1. body-centered cubic W: PBE volume of the conventional unit cell (2 atoms) 32.27 Å³, volume per atom 16.14 Å³
2. tetragonal Sn3SeTe2 [I4/mmm]: r2SCAN volume of the conventional unit cell (12 atoms) 368.0 Å³
3. orthorhombic Sc2InAlN4 [Cmmm]: PBE volume of the conventional unit cell 178.9 Å³, number of formula units Z 2, volume per atom 11.18 Å³
4. trigonal Ho3Ru2Pt [P-3m1]: PBEsol volume of the conventional unit cell 113.3 Å³, number of formula units Z 1
5. monoclinic Li3MgNi3OsO8 [P2]: r2SCAN+U volume of the conventional unit cell 147.4 Å³, number of formula units Z 1
6. NaTl2 [Fd-3m]: r2SCAN volume of the conventional unit cell 753.8 Å³, number of formula units Z 8
7. orthorhombic La3PS6 [Cmc21]: r2SCAN+rVV10 volume of the conventional unit cell 1076 Å³, number of formula units Z 4, volume per atom 26.89 Å³
8. monoclinic Cm4VO4Se4 [C2/m]: r2SCAN volume of the conventional unit cell 523.6 Å³, number of atoms in the cell 26